First-principles data

Compound	Symmetry	Method	Electrons per atom (filled shells, Ti 3d)	Band centre from the Fermi level (filled shells, Ti 3d) [eV]	Electrons per atom (filled shells, Pd 4d)	Band centre from the Fermi level (filled shells, Pd 4d) [eV]	Electrons per atom (filled shells, Zn 3d)	Band centre from the Fermi level (filled shells, Zn 3d) [eV]
Ti2Pd4Zn3	No. 12	DFT (r2SCAN)	2.9	-2.45	9.3	-3.97	10	-7.79